Calculated properties

LaIrGe3 (I4mm), (101) surface, ending in Ge over Ge and Ir; r²SCAN; workfunction: 4.7 eV
LiSrIn$_{4}$ (Cmcm, No. 63), (100) surface; r²SCAN; workfunction: 3.6 eV
Hf$_{2}$Ta$_{2}$Al$_{3}$ (P6/mmm, No. 191), (10-11) surface, Ta termination above Hf; r²SCAN; workfunction: 3.7 eV
LaAu$_{2}$In$_{2}$ (I4/mmm, No. 139), (112) surface, Au termination above LaIn$_{2}$; r²SCAN; workfunction: 3.8 eV
La$_{4}$ZnGa$_{3}$ (I4/mmm, No. 139), (101) surface, La termination above Ga, La, Ga, La and Ga; r²SCAN; workfunction: 2.6 eV
A15 Mo$_{3}$Ga (Pm-3n, No. 223), (110) surface, Ga termination above Mo; r²SCAN; workfunction: 4.6 eV
Y$_{2}$GaSn (P2$_{1}$/m, No. 11), (20-1) surface; GGA-PBEsol; workfunction: 3.4 eV
ReTc$_{3}$O (P-3m1, No. 164), (0001) surface; r²SCAN; workfunction: 7.3 eV
Ba$_{4}$Nb$_{14}$O$_{23}$ (Cmmm, No. 65), (100) surface, Ba$_{2}$Nb$_{3}$O$_{8}$ termination above Nb$_{8}$O$_{7}$; r²SCAN; workfunction: 2.1 eV
Mn$_{2}$Ir, (010) thin film, ≈7-Å-thick layer; GGA-PBEsol (remark: not the ground state; doubtful); workfunction: 4.6 eV
C15 LaMg$_{2}$, (111) surface, half a layer of Mg termination above La; r²SCAN; workfunction: 2.7 eV
Sr$_{6}$Al$_{7}$O$_{16}$ (I-43d, No. 220), (100) surface, SrO$_{2}$ termination above 2 O; r²SCAN; workfunction: 2.3 eV
Cr$_{2}$Be$_{3}$Si (P4$_{3}$32, No. 212), (110) surface; r²SCAN; workfunction: 4.8 eV
Mg$_{3}$Y$_{2}$Co$_{2}$ (Cmmm, No. 65), (100) surface, 7.4 Å thick layer; GGA-PBEsol; workfunction: 3.4 eV
RuIrO$_{4}$ (I4$_{1}$md, No. 109), (110) surface, 6.7 Å thick layer; HSE; workfunction: 6.1 eV
ordered Zr$_{0.8}$Ti$_{0.2}$N (I4/m, No. 87), (001) surface; r²SCAN; workfunction: 2.2 eV
Y$_{3}$GaO (Cmcm, No. 63), (130) surface, Ga termination above Y; r²SCAN; workfunction: 3.2 eV
Pt2Pd4In (C2/m), (100) surface, 8.6 Å film; GGA-PBEsol; workfunction: 5.0 eV
FeIr$_{7}$ (Fm-3m, No. 225), (111) surface, FeIr$_{3}$ termination above 4 Ir; r²SCAN; workfunction: 5.3 eV
ZrIn$_{2}$ (I4$_{1}$/amd, No. 141), (101) surface, In termination above In, In and Zr; r²SCAN; workfunction: 4.1 eV
Co$_{5}$Al$_{3}$ (Cmmm, No. 65), (221) surface; GGA-PBEsol; workfunction: 4.9 eV
InSb$_{2}$Te$_{4}$ (R-3m, No. 166), isolated sheet, 2 ML; MS-PBEl; workfunction: 4.5 eV
PbIn8O8 (Fm-3m), (111) surface; GGA-PBEsol; workfunction: 4.2 eV
CoPt2 (I4/mmm), (110) surface, 5.7 Å film; HSE03; workfunction: 5.1 eV
Ag$_{2}$F$_{5}$ (P-1, No. 2), (1-10) surface, F termination above F and Ag$_{2}$F$_{2}$; r²SCAN; workfunction: 7.9 eV
SrNi$_{2}$P$_{4}$ (Fddd, No. 70), (010) surface, 2 P termination above SrNi$_{2}$; r²SCAN; workfunction: 3.9 eV
HfTi2Te6, Bi substituting for Ti in a sheet, 1 in 8; GGA-PBEsol; workfunction: 4.9 eV
Mg$_{4}$Rh$_{3}$Cu (I4/mmm, No. 139), (101) surface, half a layer of Cu termination above Mg; r²SCAN; workfunction: 4.0 eV
Sc2Ni2Zn, (010) film, about 8 Å thick (on the ordered crystal's own axes), with Ir for the outermost Ni; optPBE-vdW; workfunction: 4.2 eV
SbTe2Se6 (C2/m), (20-1) surface, ending in 3 Se over SbTe2; r²SCAN+rVV10; workfunction: 5.4 eV
Ca$_{2}$La$_{3}$GeAs$_{2}$N (Cmcm, No. 63), (001) surface; r²SCAN; workfunction: 2.1 eV
Ti$_{6}$Ni$_{7}$Al$_{16}$ (Fm-3m, No. 225), (100) surface, half a layer of Ni termination above Ti; r²SCAN; workfunction: 4.5 eV